First-principles data

| compound | symmetry | theory | result |
|---|---|---|---|
| Zn3SeTe2 | No. 156 | PET-OMat-S (machine-learned potential) | volume of the conventional unit cell 165.4 Å³; number of atoms in the cell 6 |
| CoPtSi4 | No. 166 | MACE-MPA-0 (machine-learned potential) | volume of the conventional unit cell (hexagonal axes) 526.5 Å³; number of atoms in the cell 36 |
| MgTiO3 | No. 140 | LDA | volume of the conventional unit cell 201.2 Å³; number of atoms in the cell 20; volume per atom 10.06 Å³ |
| K3MoO3F3 | No. 146 | r²SCAN | volume of the conventional unit cell (hexagonal axes) 510.8 Å³; number of formula units Z 3 |
| In3Ga3PSb5 | No. 25 | PBEsol | volume of the conventional unit cell (12 atoms) 284.6 Å³ |
| HfTi3Se8 | No. 8 | GFN1-xTB (tight binding) | volume of the conventional unit cell 559.6 Å³; number of formula units Z 2 |
| GdNiO2 | No. 123 | mBEEF | volume of the conventional unit cell 47.91 Å³; number of formula units Z 1 |
| Sr5Cu2O8 | No. 128 | r2SCANh | volume of the conventional unit cell (Z = 2) 513.9 Å³ |